{"formula": "Sc2Ta3Ge4", "sg": "No. 14", "xc": "r²SCAN", "unit cell volume (Z = 4) [Å³]": 629.6}
{"formula": "Ti2Au4Ni2B", "sg": "No. 139", "xc": "r²SCAN", "unit cell volume (Z = 2) [Å³]": 266.8}
{"formula": "CoIr2Ni5Si8", "sg": "No. 6", "xc": "GFN1-xTB (tight binding)", "unit cell volume [Å³]": 223.5, "number of atoms in the cell": 16, "volume per atom [Å³]": 13.97}
{"formula": "AsSeBr", "sg": "No. 160", "xc": "LDA", "unit cell volume (hexagonal axes) [Å³]": 220.6, "number of formula units Z": 3}
{"formula": "AsSe2", "sg": "C2/m", "xc": "PBEsol+D3(BJ)", "unit cell volume [Å³]": 270.3, "number of formula units Z": 4, "volume per atom [Å³]": 22.52}
{"formula": "ordered Cd0.5Zn0.5S", "sg": "No. 160", "xc": "GGA-PBEsol", "unit cell volume (hexagonal axes, 12 atoms) [Å³]": 263.1}
{"formula": "La2Cr2O5", "sg": "No. 84", "xc": "r2SCAN+U", "unit cell volume [Å³]": 251.6, "number of formula units Z": 2, "volume per atom [Å³]": 13.98}
{"formula": "Be3AlCrVO8", "sg": "No. 11", "xc": "r2SCAN+U", "unit cell volume [Å³]": 236.0, "number of atoms in the cell": 28, "volume per atom [Å³]": 8.430}
{"formula": "RuIrGe2", "sg": "No. 123", "xc": "GGA-PBEsol", "unit cell volume [Å³]": 55.77, "number of atoms in the cell": 4}
{"formula": "Zr2HfSiO8", "sg": "No. 119", "xc": "GGA-PBE", "unit cell volume (24 atoms) [Å³]": 298.4}
{"formula": "Ta2NbWIr", "sg": "No. 42", "xc": "HSE", "unit cell volume [Å³]": 333.8, "number of atoms in the cell": 20, "volume per atom [Å³]": 16.69}
{"formula": "Nb4N5", "sg": "No. 87", "xc": "r²SCAN", "unit cell volume [Å³]": 202.5, "number of formula units Z": 2}
{"formula": "Cs2Tl2IBr3", "sg": "No. 166", "xc": "r2SCAN+rVV10", "unit cell volume (hexagonal axes) [Å³]": 1026, "number of formula units Z": 3}
{"formula": "Ti6MoIn5", "sg": "No. 12", "xc": "r²SCAN", "unit cell volume [Å³]": 446.4, "number of formula units Z": 2}
{"formula": "Ta4SiC2", "sg": "Cmcm", "xc": "r²SCAN", "unit cell volume [Å³]": 375.5, "number of formula units Z": 4, "volume per atom [Å³]": 13.41}
{"formula": "Al2Te5", "sg": "No. 12", "xc": "MACE-MPA-0 (machine-learned potential)", "unit cell volume (Z = 2) [Å³]": 454.6}
{"formula": "BeCdSi2As4", "sg": "No. 82", "xc": "WC", "unit cell volume (16 atoms) [Å³]": 339.7}
{"formula": "SrB4O7", "sg": "No. 31", "xc": "r²SCAN", "unit cell volume (24 atoms) [Å³]": 201.1}
{"formula": "Pb3MgSe4", "sg": "P4/mmm", "xc": "MS-B86bl", "unit cell volume [Å³]": 222.7, "number of formula units Z": 1}
{"formula": "hexagonal diamond Si", "sg": "P63/mmc", "xc": "WC", "unit cell volume [Å³]": 80.75, "number of atoms in the cell": 4, "volume per atom [Å³]": 20.19}
{"formula": "cubic PbTiO3", "sg": "Pm-3m", "xc": "GGA-PBEsol", "unit cell volume (5 atoms) [Å³]": 60.39}
{"formula": "Ni2Zn3Ge", "sg": "Fd-3m", "xc": "r2SCAN+rVV10", "unit cell volume [Å³]": 1230, "number of formula units Z": 16}
{"formula": "Hf2Zr2Nb2C3N3", "sg": "No. 6", "xc": "GGA-PBE", "unit cell volume [Å³]": 143.5, "number of atoms in the cell": 12, "volume per atom [Å³]": 11.96}
{"formula": "AuScO2", "sg": "No. 166", "xc": "r²SCAN", "unit cell volume (hexagonal axes, 12 atoms) [Å³]": 165.6}